First-principles data

With DFT-HSE06, we obtain for AlCsP₂SSe₆ in C2, No. 5 a theoretical minimum vertical gap between the valence and conduction bands of 2.53 eV and a bandgap calculated with spin–orbit coupling (SOC) of 2.50 eV.

With r2SCAN+U, we obtain for BaO₆PuTi in P3̄1c, No. 163 an E_hull of 93 meV atom⁻¹ and a theoretical density of 6.03 g/cm^3.

With DFT-r2SCAN, we obtain for FeSn₃Y in Cmmm, No. 65 an Y 4d contribution to N(EF) in states per eV per Y atom of 0.65, a Fe 3d contribution to N(EF) in states per eV per Fe atom of 0.92, a Sn 5s contribution to N(EF) in states per eV per Sn atom of 0.038 and a Sn 5p contribution to N(EF) in states per eV per Sn atom of 0.15.

Calculations on CdMg₂MnSeTe₃ in Pm, No. 6 with DFT (LDA) (remark: not the ground state) yield a total magnetic moment per atom of 0.62 μB/atom.